DFT results

- PbSe₂ (space group Pa3̄, No. 205), lead vacancy: r2SCAN+rVV10 with HSE06 band edges (remark: further charges may be stable; From another starting structure this defect rearranged the whole cell, so a lower form exists, its energies are upper limits, and its levels may be wrong; Its formation energy is below zero at every Fermi level, so either the crystal takes up this defect in bulk, or a competing phase that would limit it isn't listed) (-2/-4) charge transition level above the VBM 0.32 eV, (-2/-4) charge transition level below the CBM 0.60 eV
- TiPt₂ (space group I4/mmm, No. 139): GGA-PBEsol lowest optical-branch frequency at the BZ center (negative for an imaginary mode) 91.53 1/cm
- Mo₂SiGe₃ (space group Amm2, No. 38): PBEsol+DMFT maximum dynamically screened moment of a d shell in the paramagnetic state 0.056 Bohr magnetons, largest instantaneous d-shell moment m_inst 1.700 Bohr magnetons, effective mass enhancement 1.064
- Li₂SiTeO₆ (space group R3, No. 146): GGA-PBEsol lowest optical-branch frequency at the BZ center (negative for an imaginary mode) 207.0 1/cm, average ε∞ 3.476, directionally averaged long-wavelength refractive index 1.864, optical anisotropy Δn (ne − no) -0.217
- Ni₂TaAl(110) slab (space group Fm3̄m, No. 225), spin-unpolarized: r²SCAN E_surf 2.20 J/m²
- LaBiCu₂O₂S₂ (space group P4mm, No. 99), lanthanum vacancy, growth conditions giving the lowest defect formation energy: r2SCAN with HSE06 band edges (remark: further charges may be stable) formation energy E_f of the defect with charge -3 for a Fermi level at the top of the valence band 4.16 eV
- MgSiAs₂(001) [I4̄2d] on an InP(100) [F4̄3m] substrate, coincidence cell 2: r2SCAN+rVV10 with dielectric-dependent hybrid r2SCAN band edges (remark: not checked against measurements) barrier height for holes going from MgSiAs₂ to InP 0.05 eV, barrier height for electrons going from InP to MgSiAs₂ 0.49 eV
- Rb3DyBi2Te6 (space group C2/m): r2SCAN+rVV10 valence-band separation Ev1 − Ev2 0.03 eV